First-principles data

AlCdSbSe (space group R3m), -1% (0001) biaxial strain | CAM-B3LYP | V/N 28.6 Å³/atom
Au8In2Al3 (space group Cmmm) | DFT (r2SCAN) | V/N 19.4 Å³/atom
In2Pt3Pr (space group Pnma) | DFT (r2SCAN) | V/N 20.0 Å³/atom
CaFe2Ti2P6O24 (space group R3) | r2SCAN+U | V/N 12.5 Å³/atom
TiTaIn2 (space group P4/mmm) | DFT (r2SCAN) | V/N 19.2 Å³/atom
NiCuIn4 (space group P4/mmm), at 3 GPa | PET-MAD-S 1.6 (machine-learned potential) | V/N 19.4 Å³/atom
Sc6C (space group P-31m) | r2SCAN+SOC | V/N 22.3 Å³/atom
Zr2LaKO6 (space group P4/mmm) | DFT (r2SCAN) | V/N 14.1 Å³/atom